Fe1 Ni5 P1 [P4/mmm, tetragonal] by DFT (r2SCAN) => volume of the unit cell 78.47 Å³, number of formula units Z 1
Pt5 W1 [P2/m, monoclinic] by EAM (force field) => cell volume V (6 atoms) 93.26 Å³, volume per atom 15.54 Å³
ZrAu2 [I4/mmm] by CHGNet 0.3.0 (machine-learned potential) => cell volume V 116.2 Å³, number of atoms in the cell 6
NiMn2NbO6 [P1] by DFT-PBEsol => unit cell volume 103.6 Å³, number of formula units Z 1, volume per atom 10.36 Å³